Computed values

We ran DFT (PBEsol) on NaAu [No. 194] and found that its volume of the conventional unit cell (Z = 6) is 252.4 Å³. When In4GaPAs4 [I-4m2] is calculated with PET-OMAD-S (machine-learned potential), the volume of the conventional unit cell is 530.5 Å³ and the number of formula units Z is 2. We ran r2SCAN+D4 on Hg5O4I2 [C2/m] and found that its volume of the conventional unit cell is 554.8 Å³, its number of atoms in the cell is 22 and its volume per atom is 25.22 Å³. We ran DFT (r2SCAN) on ScAl3N4 [I-42m] and found that its volume of the conventional unit cell is 181.8 Å³, its number of formula units Z is 2 and its volume per atom is 11.36 Å³. When TaSbS8 [No. 89] is calculated with DFT (PBE), the volume of the conventional unit cell (Z = 1) is 221.8 Å³. We ran r2SCAN+rVV10 on CuScGeTe3 [Cmcm] and found that its volume of the conventional unit cell (Z = 4) is 625.2 Å³ and its volume per atom is 26.05 Å³. When Mg2PbO4 [No. 227] is calculated with DFT (LDA), the volume of the conventional unit cell is 643.9 Å³ and the number of formula units Z is 8. When PbAg2C2O6 [No. 147] is calculated with r2SCAN+rVV10, the volume of the conventional unit cell (Z = 1) is 154.5 Å³. When La2RuAlO6 [No. 123] is calculated with DFT (PBEsol), the volume of the conventional unit cell (Z = 1) is 114.4 Å³. When ZnSiN2 [No. 156] is calculated with DFT (PBEsol), the volume of the conventional unit cell is 41.84 Å³, the number of atoms in the cell is 4 and the volume per atom is 10.46 Å³. When Y2ZrZn3 [P-3m1] is calculated with DFT (PBEsol), the volume of the conventional unit cell is 122.0 Å³ and the number of formula units Z is 1. We ran hybrid DFT (HSE06) on Ti6GaSi [P-6m2] and found that its volume of the conventional unit cell is 125.6 Å³, its number of atoms in the cell is 8 and its volume per atom is 15.70 Å³. We ran GFN1-xTB (tight binding) on Ga6AlAs6Sb [No. 160] and found that its volume of the conventional unit cell (hexagonal axes) is 1026 Å³ and its number of formula units Z is 3. We ran DFT (r2SCAN) on TmCuO2 [No. 166] and found that its volume of the conventional unit cell (hexagonal axes) is 174.6 Å³, its number of atoms in the cell is 12 and its volume per atom is 14.55 Å³. When Sc2IrO5 [No. 10] is calculated with DFT (r2SCAN), the volume of the conventional unit cell (Z = 4) is 366.4 Å³. When Pt3S2 [No. 155] is calculated with DFT (LDA), the volume of the conventional unit cell (hexagonal axes, Z = 3) is 245.9 Å³ and the volume per atom is 16.39 Å³.